First-principles data

[r²SCAN] Au2AgSn4 (space group R-3m, no. 166): unit cell volume (hexagonal axes) = 504.0 Å³, number of formula units Z = 3
[PBEsol] Cu7MgGe8O24 (space group P2/m, no. 10): unit cell volume (40 atoms) = 494.8 Å³
[HSE06] monoclinic Cu2SiS3: cell volume = 424.6 Å³, number of atoms in the cell = 24
[r²SCAN] Al2B24C (space group Pnn2): unit-cell volume = 402.3 Å³, number of atoms in the cell = 54